{"formula": "GaAl₂P₂As", "sg": "I-4m2", "xc": "LDA (VWN)", "hole effective mass (harmonic mean over directions) [m₀]": 0.250}
{"formula": "CsYIn₂Cl₆", "sg": "R3", "xc": "LDA", "remark": "doubtful: it relaxed to a cell whose proportions differ from the given one's by over 8%", "hole effective mass (harmonic mean over directions) [m₀]": 1.821}
{"formula": "stibnite (antimony(III) sulfide)", "case": "shear strain of +2.25% between the [001] and [010] directions", "xc": "r²SCAN+D3(BJ)", "hole effective mass (harmonic mean over directions) [m₀]": 0.657, "E_strained − E_unstrained [meV/atom]": 1.257, "τ [GPa]": 0.729}
{"formula": "InAl₂P₂As", "sg": "P3m1", "xc": "LDA", "hole effective mass (harmonic mean over directions) [m₀]": 0.209}
{"formula": "Na₃Ag₂AuF₆", "sg": "C2/m", "xc": "AM05", "remark": "doubtful", "hole effective mass (harmonic mean over directions) [m₀]": 5.334}
{"formula": "YAlCO", "sg": "P6₃mc", "xc": "PBEsol", "hole effective mass (harmonic mean over directions) [m₀]": 0.635, "VRH shear modulus G [GPa]": 103.4, "Hill-averaged Young's modulus [GPa]": 255.8, "c11 [GPa]": 300.2, "c12 [GPa]": 80.39}
{"formula": "CsRb₂IrO₄", "sg": "I-4m2", "xc": "r2SCAN", "remark": "doubtful", "hole effective mass (harmonic mean over directions) [m₀]": 5.415}
{"formula": "C8H6S2", "sg": "P21/c", "case": "+1.5% uniaxial strain along [001], other dimensions held", "xc": "rVV10", "hole effective mass (harmonic mean over directions) [m₀]": 3.921, "E_strained − E_unstrained [meV/atom]": 0.151, "σ (uniaxial, tension positive) [GPa]": 0.221}
{"formula": "RbAgTl2BrCl3", "sg": "Pm", "xc": "EV93", "hole effective mass (harmonic mean over directions) [m₀]": 1.996}
{"formula": "PbGeSO₆", "sg": "P312", "xc": "PBEsol", "hole effective mass (harmonic mean over directions) [m₀]": 0.596, "VRH shear modulus G [GPa]": 60.87, "Hill-averaged Young's modulus [GPa]": 158.3, "c11 [GPa]": 282.1, "c12 [GPa]": 120.8}
{"formula": "Cu2ZnCdGa2S6", "sg": "P1", "case": "+2.4% biaxial strain in the (001) plane", "xc": "LDA", "hole effective mass (harmonic mean over directions) [m₀]": 0.350}
{"formula": "LiCaAs", "sg": "P4/nmm", "xc": "PBEsol", "remark": "doubtful", "hole effective mass (harmonic mean over directions) [m₀]": 0.314}
{"formula": "BaAgAuS₂", "sg": "Cmme", "xc": "r2SCAN", "hole effective mass (harmonic mean over directions) [m₀]": 0.384}
{"formula": "PbFBr", "sg": "C2/m", "xc": "rev-vdW-DF2", "remark": "doubtful", "hole effective mass (harmonic mean over directions) [m₀]": 1.324}
{"formula": "In2GaAl3N6", "sg": "P3m1", "xc": "PBEsol", "hole effective mass (harmonic mean over directions) [m₀]": 0.629, "VRH shear modulus G [GPa]": 83.64, "Hill-averaged Young's modulus [GPa]": 215.7, "c11 [GPa]": 286.8, "c12 [GPa]": 113.5}
{"formula": "Ba₈P₄SO", "sg": "C2/m", "xc": "r2SCAN", "remark": "doubtful", "hole effective mass (harmonic mean over directions) [m₀]": 0.815}
{"formula": "TlGaAlP₃", "sg": "P3m1", "xc": "SCAN+rVV10", "hole effective mass (harmonic mean over directions) [m₀]": 0.186}
{"formula": "chalcopyrite AGS", "sg": "I-42d", "case": "+1.2% (100) biaxial strain", "xc": "PBEsol", "hole effective mass (harmonic mean over directions) [m₀]": 0.353, "median energy of optical transitions [eV]": 5.113, "E_strained − E_unstrained [meV/atom]": 1.133, "average in-plane stress (tensile positive) [GPa]": 0.776}
{"formula": "Pb2CdSn2S5", "sg": "R-3m", "xc": "r2SCAN", "hole effective mass (harmonic mean over directions) [m₀]": 0.221}
{"formula": "SiH₃F₂NOS", "sg": "P-1", "case": "at 0.5 GPa", "xc": "HSE06+D3", "remark": "doubtful", "hole effective mass (harmonic mean over directions) [m₀]": 3.050}
{"formula": "Mg₅S₃Te₂", "sg": "I-4m2", "xc": "MVS", "hole effective mass (harmonic mean over directions) [m₀]": 0.756}
{"formula": "InGaP2", "sg": "P-421m", "case": "2 + 2 superlattice", "xc": "SCAN+rVV10", "hole effective mass (harmonic mean over directions) [m₀]": 0.267}
{"formula": "AsSeCl", "sg": "P6₃mc", "xc": "GAM", "hole effective mass (harmonic mean over directions) [m₀]": 0.862}
{"formula": "CAl4Br6O", "sg": "R3m", "xc": "rVV10", "hole effective mass (harmonic mean over directions) [m₀]": 1.236}
{"formula": "Ba2SrBr6", "sg": "P-62m", "xc": "PBEsol+D3", "hole effective mass (harmonic mean over directions) [m₀]": 1.027}
{"formula": "WSSe", "sg": "Pm", "case": "+2.25% uniaxial strain along [001], other dimensions held", "xc": "r²SCAN+D3(BJ)", "hole effective mass (harmonic mean over directions) [m₀]": 0.800}
{"formula": "LaHF₂", "sg": "R3m", "xc": "rVV10", "hole effective mass (harmonic mean over directions) [m₀]": 2.904, "VRH shear modulus G [GPa]": 32.69, "Hill-averaged Young's modulus [GPa]": 83.04, "c11 [GPa]": 164.6, "c12 [GPa]": 61.96}
{"formula": "Y₂Se₃ (yttrium sesquiselenide)", "sg": "C2/c", "xc": "r2SCAN", "remark": "doubtful", "hole effective mass (harmonic mean over directions) [m₀]": 0.497}
{"formula": "Cs₂KRbAs₆", "sg": "Fmm2", "xc": "HSE12", "hole effective mass (harmonic mean over directions) [m₀]": 0.532}
{"formula": "Mg2RuH6", "sg": "Fm-3m", "case": "at 12 GPa", "xc": "PBEsol", "remark": "doubtful", "hole effective mass (harmonic mean over directions) [m₀]": 0.854}
{"formula": "Mg2Ta2O7", "sg": "C2/m", "xc": "AK13", "hole effective mass (harmonic mean over directions) [m₀]": 1.857}
{"formula": "BGaAl3As5", "sg": "Imm2", "xc": "PBEsol", "hole effective mass (harmonic mean over directions) [m₀]": 0.207, "VRH shear modulus G [GPa]": 45.56, "Hill-averaged Young's modulus [GPa]": 114.7, "ν (Hill average)": 0.259, "theoretical Vickers hardness (Hv, empirical model) [GPa]": 6.880}